formula & symmetry & method & remark & result \\
\hline
Cs2InCrCl6 & Fm-3m & DFT-PBEsol & not the ground state & directionally averaged hole effective mass (harmonic mean) 0.464 m0; G_Hill 10.89 GPa; E_Hill 28.27 GPa; elastic stiffness coefficient c11 51.03 GPa; elastic stiffness coefficient c12 9.50 GPa; elastic stiffness coefficient c44 6.85 GPa \\
MoS2 monolayer–Ge0.8Si0.2O1.22N0.52 interface & - & DFT-r2SCAN & a learned potential made the glass; this method failed its lab check & insulator density 3.748 g/cm³; ion-clamped dielectric constant of the insulator 3.080 \\